DFT results

Sc2WO6 in P321 / HSE06 / calculated least direct gap 4.67 eV / calculated band gap with spin-orbit coupling 4.50 eV / calculated least direct gap with spin-orbit coupling 4.62 eV
AcFTe in P63/mmc / HSE06 / calculated least direct gap 2.06 eV / calculated band gap with spin-orbit coupling 1.73 eV / calculated least direct gap with spin-orbit coupling 1.73 eV
PbCo2(AsO4)2 in R-3 / r2SCAN+U / calculated least direct gap 3.11 eV / calculated band gap with spin-orbit coupling 2.82 eV
BeF3Rb in P212121 / HSE06 / calculated least direct gap 9.12 eV / calculated band gap with spin-orbit coupling 9.10 eV
C30H28N2NiS4 in P-1 / HSE06 / calculated least direct gap 3.62 eV / calculated band gap with spin-orbit coupling 3.58 eV
BaCeO6SrZr in P-1 / HSE06 / calculated least direct gap 4.29 eV / calculated band gap with spin-orbit coupling 4.19 eV
PdSrTe in P63/mmc / HSE06 / calculated least direct gap 0.49 eV / calculated band gap with spin-orbit coupling 0.38 eV / calculated least direct gap with spin-orbit coupling 0.38 eV
LuN3W in C2/c / LDA / calculated least direct gap 2.19 eV / calculated band gap with spin-orbit coupling 2.01 eV